{"formula": "Rh6NiAl5", "sg": "Cmmm", "case": "(010) surface, 12.6 Å film", "xc": "PBEsol+DMFT", "γ [mJ/(mol K²)]": 35.75}